1. Al5P2AsSb2 (space group Cm): DFT (PBEsol) (remark: doubtful: it relaxed to a cell whose proportions differ from the given one's by over 8%) conventional cell volume 964.8 Å³, number of formula units Z 4, volume per atom 24.12 Å³
2. NaCa2Ga4 (space group Immm): DFT (PBEsol) conventional cell volume (Z = 2) 321.4 Å³
3. Ba4PbTe5 (space group I4/mmm): rev-vdW-DF2 conventional cell volume 841.2 Å³, number of atoms in the cell 20, volume per atom 42.06 Å³
4. Na2TiSi2O7·2H2O (space group C2): r2SCAN meta-GGA conventional cell volume (Z = 4) 746.6 Å³, volume per atom 10.37 Å³
5. LuNbO4 (space group P2/c): MACE-MPA-0 (machine-learned potential) conventional cell volume 144.8 Å³, number of atoms in the cell 12, volume per atom 12.07 Å³
6. LiFeP2O7 (space group C2): r2SCAN+U conventional cell volume (44 atoms) 532.4 Å³
7. ScI3 (space group P63/m): PBEsol+U conventional cell volume (Z = 2) 325.1 Å³, volume per atom 40.64 Å³
8. MgAlBO4 (space group Pnma): HSE06 hybrid DFT conventional cell volume (Z = 4) 241.6 Å³
9. ZnSiS3 (space group C2221): r2SCAN+rVV10 conventional cell volume (Z = 4) 412.2 Å³
10. HfSi5Ge5C (space group Cm): revPBE conventional cell volume 510.5 Å³, number of formula units Z 2
11. calcium-ferrite-type CaCo2O4: PET-OMat-S (machine-learned potential) conventional cell volume 268.8 Å³, number of atoms in the cell 28
12. ScTi2S4Cl3 (space group P-3): r2SCAN+D4 conventional cell volume 480.8 Å³, number of formula units Z 2
13. Ti5O2 (space group C2/m): r2SCAN meta-GGA conventional cell volume 361.8 Å³, number of formula units Z 4
14. hcp Ni (space group P63/mmc): SevenNet-l3i5 (machine-learned potential) conventional cell volume (2 atoms) 21.64 Å³, volume per atom 10.82 Å³
15. Ca4CdO5 (space group P4/nmm): r2SCAN meta-GGA conventional cell volume (Z = 2) 272.4 Å³
16. NbPt2Ni (space group I-4m2): DFT-LDA conventional cell volume (Z = 2) 113.6 Å³, volume per atom 14.20 Å³
17. Cd4Se2STe (space group Pm): Stillinger-Weber (force field) conventional cell volume 227.1 Å³, number of atoms in the cell 8
18. HfZr2NbS8 (space group C222): DFT (PBEsol) conventional cell volume 512.2 Å³, number of formula units Z 2
19. Mg3RuPd2InGe2 (space group Amm2): HISS conventional cell volume (Z = 2) 300.0 Å³
20. Rb5Sr2Bi3 (space group I4/mmm): r2SCAN meta-GGA conventional cell volume 953.2 Å³, number of formula units Z 2, volume per atom 47.66 Å³
21. antiperovskite Sc3AlC: PET-OMat-S (machine-learned potential) conventional cell volume 91.81 Å³, number of atoms in the cell 5
22. In2SnS5 (space group P1): PET-MAD-S 1.6 (machine-learned potential) conventional cell volume 237.3 Å³, number of atoms in the cell 8
23. Cu2O (space group Pn-3m): AM05 conventional cell volume 76.05 Å³, number of formula units Z 2, volume per atom 12.67 Å³
24. CdMg3ZnO5 (space group Cm): DFT (PBE) conventional cell volume 261.1 Å³, number of atoms in the cell 20, volume per atom 13.05 Å³